Simulation summary

According to DFT-r2SCAN, Hf3Cu4Si2 in P-62m has a mean interband ε″ (800–2500 nm) of 26.
At the PBEsol+U level, MnLaSbO₆ in No. 149 ((0001) biaxial strain, ε = -2%) shows a net spin moment of 0.3 μB/atom.